Computed values

tetragonal BiOBr, -1.5% isotropic strain within the (001) plane; GW (G0W0@PBE); calculated band gap 3.36 eV [measured: unstrained BiOBr (P4/nmm): band gap 2.75 eV (indirect)]
orthorhombic AgCu2 (Cmcm); r2SCAN meta-GGA; volume 13.5 Å³ per atom
hexagonal La2O3 (P-3m1), Y_La–Y_La; HSE06 hybrid DFT; binding energy (positive if they attract) (Fermi level at the host's own trapped hole's level) 0.04 eV; binding energy (positive if they attract) (Fermi level at mid-gap) 0.03 eV; binding energy (positive if they attract) (between neutral defects) 0.03 eV
monoclinic BiInTeS2 (P21/m), F_S defect, crystallographic site 2e, x/a = 0.9, y/b = 0.25, z/c = 0.57; HSE06 hybrid DFT; transition level above valence band (+1/-1) 1.50 eV; transition level below conduction band (+1/-1) 0.11 eV
tetragonal Ag2BeSiS4 (I-4), Va_Be defect, in the growth regime where the defect forms most readily; r2SCAN with HSE06 band edges (remark: further charges may be stable); formation energy with Fermi level at valence band top (charge +3) 1.70 eV; formation energy with Fermi level at valence band top (charge +2) 1.32 eV; formation energy with Fermi level at valence band top (charge +1) 1.39 eV; formation energy with Fermi level at valence band top (charge 0) 1.89 eV; formation energy with Fermi level at valence band top (charge -2) 3.34 eV
CaFeAl11 (C2/m); r2SCAN meta-GGA; mean Bader basin volume (Ca) 13.8 Å³; mean Bader basin volume (Fe) 22.1 Å³; mean Bader basin volume (Al) 16.5 Å³
EuB4O7 (Pmn21); r2SCAN meta-GGA; gap slope with pressure 1.6 meV/GPa; calculated gap slope with log volume -0.26 eV; calculated least direct gap slope with log volume -0.26 eV; log moment slope with log volume 0.01; hydrostatic bulk modulus 163 GPa
trigonal YGaIrO6 (P-31c), 300 K; r2SCAN meta-GGA; cubic forces at classical thermal displacements percent of harmonic 15; four phonon percent of heat carrying phonons scattering 3; tunnelling percent of conductivity 4